GW (G0W0 from r2SCAN) predicts that Ag3ZrF7 (Cm) has a calculated electronic band gap of 4.46 eV. DFT-HSE06 gives C16H19NO (P-1) a calculated electronic band gap of 3.57 eV.